Calculated properties

Ni3AuN (Pmmm) / DFT (r2SCAN) / DOS at E$_{F}$ with SOC: 0.59 per eV per atom
Ir$_{4}$Co (I4/m) / DFT (r2SCAN) / DOS at E$_{F}$ with SOC: 0.81 per eV per atom / atomization energy per atom with SOC: 6.04 eV per atom